Simulation summary

Crystal & Symmetry & System & Functional & Remark & Result \\
\hline
tetragonal MgZnGaAl$_2$ & I4mm & Hg$_{Al}$, sublattice concentration 1/10 & N12 & - & density of states within about 0.4 eV of the Fermi level 0.244 states/eV per atom \\
tetragonal Ni$_3$Pt$_5$ & P4/mmm & - & r²SCAN & - & highest mode slope 2.4 cm-1/GPa; highest mode Gruneisen parameter 2.33; bulk modulus 241 GPa \\
orthorhombic TiNbN$_2$ & Pmma & - & PET-OMat-S (machine-learned potential) & without LO-TO splitting & top optical phonon 706 cm-1 \\
tetragonal NbMoGa$_6$ & P4/mmm & - & PBEsol & - & energy of formation -0.24 eV/atom \\
triclinic KLiS$_2$O$_7$ & P$\bar{1}$ & - & r²SCAN & - & hole mass (at 4° from the normal to the bc plane) 3.6 m_e; hole mass (at 2° from b) 24 m_e \\
WNi7 & P-6m2 & neutral Ni vacancy (site 3 of 3), 24-atom cell & r²SCAN & doubtful: the average over energy may be far from the value at the Fermi level itself, and can even change the other way & density of states within about 0.4 eV of the Fermi level 1.235 states/eV per atom \\
tetragonal Ta$_2$Ni$_2$Ir & P4/mbm & - & r²SCAN & - & mean interband ε2 from 800 to 2500 nm 29 \\
triclinic Cu$_4$Mg$_2$V$_6$O$_{21}$ & P1 & - & r2SCAN shifted to the HSE06 gap & - & onset of direct absorption at 1 per μm 3.61 eV; calculated onset above band gap 0.25 eV; onset of direct absorption at 10 per μm 3.85 eV; direct absorption at 589 nm 0.00 per μm; efficiency of an ideal solar cell 0.5 μm thick by direct absorption 0.9 % \\
monoclinic Li$_2$UV$_2$S$_6$ & C2/m & - & r²SCAN & - & electron mass (along b) 1.6 m_e; electron mass (along a) 13 m_e \\
monoclinic BaAg$_2$GeSeS$_3$ & Cm & - & r2SCAN + spin-orbit coupling & The undoped crystal's own electrons and holes change the coefficient by 10 μV/K or more up to 10¹⁸ per cm³ at 900 K, and the second set's often at heavier doping and lower temperature too. Those values hang on the gap, and on giving electrons and holes the same relaxation time. r2SCAN usually makes a gap too narrow. HSE06 gives these bands a gap of 1.44 eV & undoped Seebeck coefficient (best conducting, 600 K) -301 μV/K; undoped Seebeck coefficient (best conducting, 900 K) -214 μV/K; undoped Seebeck coefficient (second, 600 K) -314 μV/K; undoped Seebeck coefficient (second, 900 K) -225 μV/K; undoped Seebeck coefficient (third, 600 K) -368 μV/K; undoped Seebeck coefficient (third, 900 K) -260 μV/K \\
tetragonal In$_{15}$SnBi$_4$ & P4/mmm & - & r2SCAN+rVV10 & - & mean Bader charge (In) 0.09 e; mean Bader charge (Sn) -0.17 e; mean Bader charge (Bi) -0.29 e \\
CrB-type ScSi & Cmcm & at 4 GPa & vdW-DF & - & density of states within about 0.2 eV of the Fermi level 0.528 states/eV per atom; mean Fermi velocity 4.177 10⁵ m/s \\